Computed values

crystal; space group; method; reflectance at a wavelength of 450 nm [%]; reflectance at a wavelength of 550 nm [%]; reflectance at a wavelength of 633 nm [%]; reflectance at a wavelength of 650 nm [%]
MgZn₂Zr; P4/mmm; DFT (r2SCAN); 52; 47; 49; 48
Dy₂Ni₂Sn; P4/mbm; DFT (r2SCAN); 54; 53; 57; 57
AsAu₅Ba₆; Immm; DFT (r2SCAN); 27; 40; 47; 49
Ag₃InSr₂Zn₄; P4̄m2; DFT (r2SCAN); 68; 78; 79; 78
BaCa₂Mg₂; P4/mbm; DFT (r2SCAN); 49; 58; 60; 61
ScSiZn; P6₃/mmc; DFT (r2SCAN); 50; 51; 51; 52
MoSSb₂; C2/m; DFT (r2SCAN); 49; 48; 47; 46
Rh₉Si₅Y₄; R3̄m; DFT (r2SCAN); 49; 64; 63; 63
Ca₂CuNi₃P₄; P4̄m2; DFT (r2SCAN); 26; 43; 55; 56
Sc2ZrAl; I-4m2; DFT (r2SCAN); 56; 59; 60; 60
Ir₃Si₂Y; Imma; DFT (r2SCAN); 50; 50; 45; 44
Au₅Y₂Zn₅; Pmmm; DFT (r2SCAN); 42; 52; 67; 68
AsBaCu₂Sb; P4/nmm; DFT (r2SCAN); 42; 31; 28; 30
Ba₄GaPt₃; Pmm2; DFT (r2SCAN); 41; 42; 44; 44
YNb2Ru2; I4/mmm; DFT (r2SCAN); 51; 48; 50; 50
SrPt2ZnSi2; P-3m1; DFT (r2SCAN); 46; 57; 61; 62
Ga₃La₂Rh; Cm; DFT (r2SCAN); 53; 54; 55; 55
Cu₃Ga₄MgY₂; P4̄m2; DFT (r2SCAN); 46; 54; 53; 53
CaCu5-type LaNi₅; -; DFT (r2SCAN); 56; 61; 63; 64
Cr₂MnV; F4̄3m; DFT (r2SCAN); 54; 57; 54; 53
AgCaSrTe₃; Cmcm; r2SCAN+rVV10; 21; 13; 9; 8
Ag₃Pd₂Sc₃; P6̄2m; DFT (r2SCAN); 41; 56; 57; 58
ZrSi2; Cmcm; DFT (r2SCAN); 52; 53; 53; 53
Ni₉Ti₂Zr; R3m; DFT (r2SCAN); 65; 66; 61; 61